Simulation summary

According to r2SCAN+U, Sr$_2$MnPdO$_6$ (R$\bar{3}$m) has a volume of the conventional unit cell (hexagonal axes, 60 atoms) of 743.4 Å³ and a volume per atom of 12.39 Å³.
At the HISS level, IrCuAl$_2$ (Cmme) shows a volume of the conventional unit cell (16 atoms) of 210.5 Å³.
According to r²SCAN, Y6ZnSe5 (C2/m) has a volume of the unit cell (Z = 2) of 583.3 Å³.
According to r²SCAN, corundum-type Ti2O3 (R-3c) has a volume of the unit cell (hexagonal axes) of 309.4 Å³ and a number of formula units Z of 6.
At the HSE level, Gd2S3-type yttrium sesquioxide shows a cell volume V (Z = 4) of 254.3 Å³.
According to SevenNet-0 (machine-learned potential), Ruddlesden-Popper distrontium titanate has a cell volume V of 195.3 Å³, a number of formula units Z of 2 and a volume per atom of 13.95 Å³.
At the GGA-PBEsol level, Sr$_2$Pt$_2$Al$_3$GaSi$_2$ (C2) shows a volume of the conventional unit cell of 388.6 Å³ and a number of atoms in the cell of 20.
At the r2SCAN+rVV10 level, VF$_2$ (vanadium difluoride) (P$\bar{3}$m1) shows a unit-cell volume of 36.09 Å³ and a number of formula units Z of 1.
According to r²SCAN, CoPtSi$_4$ (R$\bar{3}$m) has a unit-cell volume (hexagonal axes, 18 atoms) of 254.2 Å³.
At the r2SCAN+rVV10 level, BaCaCdSb$_2$ (Cmc2$_1$) shows a unit-cell volume of 656.6 Å³, a number of formula units Z of 4 and a volume per atom of 32.83 Å³.
At the GGA-PBEsol level, SrLa$_5$In$_6$ (Immm) shows a unit cell volume (24 atoms) of 717.2 Å³ and a volume per atom of 29.88 Å³.
According to SevenNet-0 (machine-learned potential), Mn$_4$PtNi$_5$ (C2/m) has a cell volume V of 250.0 Å³ and a number of formula units Z of 2.
According to rev-vdW-DF2, CrPt3Te8 (C2/m) has a unit cell volume (24 atoms) of 609.0 Å³.
According to GGA-PBEsol, Hf3ZrSi4S4 (I4mm) has a unit cell volume of 390.5 Å³, a number of formula units Z of 2 and a volume per atom of 16.27 Å³.
According to GGA-PBEsol, PbGe (P63mc) has a unit cell volume (Z = 2) of 125.0 Å³ and a volume per atom of 31.25 Å³.
According to MACE-MPA-0 (machine-learned potential), MgZnSiS$_4$ (Imma) has a volume of the unit cell (Z = 4) of 531.8 Å³.
At the r2SCAN+D4 level, BiTe (bismuth monotelluride) (P$\bar{3}$m1) shows a volume of the unit cell of 423.7 Å³ and a number of formula units Z of 6.
At the GFN1-xTB (tight binding) level, ordered Ga$_{0.5}$Al$_{0.5}$P (P$\bar{4}$m2) shows a volume of the unit cell (4 atoms) of 87.69 Å³.
According to WC, ScNb4Fe5 (P4/mmm) has a cell volume (Z = 1) of 141.0 Å³.
According to r²SCAN, HgZn$_2$Sb$_3$ (P2$_1$/c) has a cell volume (Z = 4) of 656.9 Å³.
At the PET-OMAD-S (machine-learned potential) level, Cd4Pt2InAl (P-6m2) shows a volume of the conventional unit cell of 152.0 Å³ and a number of formula units Z of 1.
According to r²SCAN, K$_7$N$_{12}$Cl (R$\bar{3}$) has a cell volume V (hexagonal axes, 60 atoms) of 1259 Å³.
According to GGA-PBEsol, Nb$_2$ZrC$_3$ (Immm) has a unit cell volume (Z = 2) of 138.3 Å³ and a volume per atom of 11.52 Å³.
At the r²SCAN level, ordered Ta$_{0.5}$Nb$_{0.5}$W (P4/mmm) shows a cell volume (4 atoms) of 67.18 Å³.
At the GGA-PBEsol level, Zn$_5$S$_3$Se$_2$ (R3m) shows a unit cell volume (hexagonal axes) of 614.3 Å³ and a number of formula units Z of 3.
According to GGA-PBEsol, Ir$_6$Zn$_3$ZrAl$_2$ (Immm) has a unit cell volume (24 atoms) of 336.5 Å³.
At the r2SCAN+rVV10 level, Pt3S2 (I213) shows a conventional cell volume of 466.0 Å³ and a number of atoms in the cell of 20.
At the r2SCAN+SOC level, ZnTe (zinc telluride) (P6$_3$/mmc) shows a cell volume V (Z = 2) of 95.05 Å³.
At the r2SCAN+D3(BJ) level, LiN$_3$ (lithium azide) (C2/m) shows a unit cell volume of 83.76 Å³, a number of formula units Z of 2 and a volume per atom of 10.47 Å³.
At the r2SCAN+rVV10 level, ZrTeSe (P3m1) shows a unit cell volume of 85.14 Å³ and a number of formula units Z of 1.
According to r2SCAN+SOC, TaMoC$_2$ (P2) has a unit-cell volume of 43.58 Å³ and a number of atoms in the cell of 4.
According to r²SCAN, chalcopyrite ZnSnAs2 (I-42d) has a cell volume (Z = 4) of 404.6 Å³.